First-principles data

Task: estimate the DFT-r2SCAN result for neptunium monotelluride (NpTe) [No. 225].
Answer: site magnetic moment (max.) 3.99 μ_B, μ_0M_s 0.00 T and absolute DOS spin polarization at EF 0.0 %

Task: estimate the DFT-HSE06 result for PbCdF6 [R-3].
Answer: calculated minimum vertical gap between the valence and conduction bands 4.28 eV